DFT results

Calculations on PdPtAuZn (I4/mmm, #139) with r²SCAN+SOC yield a volume of the conventional unit cell (Z = 4) of 241.6 Å³.

Calculations on K2NpZr2S6 (C2/m, #12) with r²SCAN+rVV10 yield a volume of the conventional unit cell of 563.4 Å³, a number of atoms in the cell of 22 and a volume per atom of 25.61 Å³.